Simulation summary

With r2SCAN+rVV10, we obtain for As2Se2S (R3m, rhombohedral) a unit cell volume (hexagonal axes) of 332.2 Å³ and a number of atoms in the cell of 15.
With r2SCAN+D3(BJ), we obtain for HgSbP (P3m1, trigonal) a unit cell volume (3 atoms) of 86.06 Å³.
With DFT-PBE, we obtain for Ru4GeSi3 (Pm, monoclinic) a unit cell volume of 112.9 Å³ and a number of formula units Z of 1.
With DFT-HSE06, we obtain for MoCo (P4/mmm, tetragonal) a unit cell volume (Z = 1) of 24.86 Å³.
Calculations on Ti2V2C3N (Cmmm) with BEEF-vdW yield a unit cell volume (Z = 2) of 152.6 Å³.
Calculations on MgIrAgIn (F-43m) with AM05 yield a unit cell volume (16 atoms) of 268.1 Å³.
With DFT-r2SCAN, we obtain for InGa3PSb3 (P3m1, trigonal) a unit cell volume of 225.2 Å³ and a number of atoms in the cell of 8.
Calculations on Ca3Ir2Sn4 (C2/m, monoclinic) with DFT-r2SCAN yield a unit cell volume (Z = 2) of 449.6 Å³ and a volume per atom of 24.98 Å³.
With DFT-PBE, we obtain for Zn2GeSiN4 (P21, monoclinic) a unit cell volume of 178.2 Å³, a number of atoms in the cell of 16 and a volume per atom of 11.13 Å³.
Calculations on layered hexagonal scandium(III) nitride with DFT-PBEsol yield a unit cell volume of 52.51 Å³ and a number of atoms in the cell of 4.
Calculations on TaW2Ge6 (C222, orthorhombic) with vdW-DF3-opt1 yield a unit cell volume (18 atoms) of 276.5 Å³.
Calculations on Au8In2SnPbSb4 (Cmmm, orthorhombic) with DFT-r2SCAN yield a unit cell volume (32 atoms) of 747.8 Å³.
Calculations on Cu2CdSnSe2Te2 (Fmm2, orthorhombic) with DFT-PBEsol yield a unit cell volume (Z = 4) of 852.7 Å³.
With DFT-r2SCAN, we obtain for CoRu3Pd4Si4 (I-42m, tetragonal) a unit cell volume of 339.0 Å³ and a number of atoms in the cell of 24.
Calculations on CaBeSi (P4/nmm, tetragonal) with DFT-r2SCAN yield a unit cell volume of 109.0 Å³ and a number of formula units Z of 2.
With optB86b-vdW, we obtain for Cd4Pd2GaAl (P-6m2, hexagonal) a unit cell volume of 147.9 Å³, a number of atoms in the cell of 8 and a volume per atom of 18.49 Å³.
With PET-OMAD-S (machine-learned potential), we obtain for orthorhombic magnesium germanium nitride a unit cell volume of 188.7 Å³ and a number of formula units Z of 4.
Calculations on Ca4ZnAg (I422, tetragonal) with optPBE-vdW yield a unit cell volume (Z = 2) of 372.8 Å³.
With r2SCAN+U, we obtain for Mn3Al2Si3O12 (Ia-3d, cubic) a unit cell volume of 1571 Å³ and a number of formula units Z of 8.
Calculations on Ta2Ti2Cu3 (P3m1, trigonal) with DFT-r2SCAN yield a unit cell volume of 102.9 Å³ and a number of formula units Z of 1.
With DFT-r2SCAN, we obtain for BaHo2NiO5 (P4/mbm, tetragonal) a unit cell volume (Z = 2) of 232.2 Å³.
Calculations on CdPbTeO6 (P312, trigonal) with SevenNet-l3i5 (machine-learned potential) yield a unit cell volume of 127.6 Å³ and a number of atoms in the cell of 9.
Calculations on CdHgNi4O8 (I-4m2, tetragonal) with PET-OMat-S (machine-learned potential) yield a unit cell volume (28 atoms) of 326.7 Å³.
With DFT-r2SCAN, we obtain for Zr2PdSi2 (Immm, orthorhombic) a unit cell volume of 169.9 Å³ and a number of formula units Z of 2.
With r2SCAN+U+rVV10, we obtain for tellurantimony (diantimony tritelluride) a unit cell volume (hexagonal axes) of 492.6 Å³ and a number of formula units Z of 3.
With DFT-r2SCAN, we obtain for Y2AgIn2 (C2/m, monoclinic) a unit cell volume of 510.4 Å³ and a number of atoms in the cell of 20.
With DFT-PBE, we obtain for GaVCSi (P3m1, trigonal) a unit cell volume of 61.56 Å³ and a number of atoms in the cell of 4.
With MACE-MPA-0 (machine-learned potential), we obtain for RhPt (P4/nmm) a unit cell volume (Z = 2) of 59.55 Å³.
Calculations on HfTiS4 (P-3m1) with r2SCAN+rVV10 yield a unit cell volume of 125.3 Å³, a number of formula units Z of 1 and a volume per atom of 20.88 Å³.
Calculations on BaGa4O7 (C2/c, monoclinic) with DFT-HSE06 yield a unit cell volume (48 atoms) of 722.9 Å³.
With DFT-r2SCAN, we obtain for Cu2NiSn3S8 (R-3m, rhombohedral) a unit cell volume (hexagonal axes, 42 atoms) of 824.0 Å³ and a volume per atom of 19.62 Å³.
With DFT-PBEsol, we obtain for ZnCuAg3 (Cm, monoclinic) a unit cell volume of 451.9 Å³, a number of atoms in the cell of 30 and a volume per atom of 15.06 Å³.